Calculated properties

Ag2Cr3BiO8 (space group R-3m); r2SCAN (remark: another spin order may be lower); magnetic moment 7.38 μB/formula unit
GeWSiN$_{4}$ (space group R3m); r2SCAN; magnetic moment 0.00 μB/formula unit
BaCoSi$_{2}$O$_{6}$ (space group Pmmm); r²SCAN+U; magnetic moment 0.00 μB/formula unit
beta-Nb$_{2}$C; r2SCAN; magnetic moment 0.00 μB/formula unit
K$_{2}$MgZnP$_{2}$ (space group P$\bar{4}$m2); HSEsol; magnetic moment 0.00 μB/formula unit
Cd$_{3}$PI$_{3}$ (space group Pm); r2SCAN; magnetic moment 0.00 μB/formula unit
CsTmS$_{2}$ (space group R$\bar{3}$m); r²SCAN+rVV10 (remark: 4f moments left out); magnetic moment 0.00 μB/formula unit
Zr$_{2}$CuGeSi$_{3}$ (space group Cmcm); r2SCAN; magnetic moment 0.00 μB/formula unit
ErPO$_{4}$ (space group I4$_{1}$/amd); r2SCAN (remark: 4f moments left out); magnetic moment 0.00 μB/formula unit
Sn$_{4}$As$_{2}$Se (space group P$\bar{1}$); r²SCAN+rVV10; magnetic moment 0.00 μB/formula unit
Na2Si4O9 (space group C2/m); r2SCAN; magnetic moment 0.00 μB/formula unit
Ac2CuTcO6 (space group P21/c); r²SCAN+rVV10; magnetic moment 0.00 μB/formula unit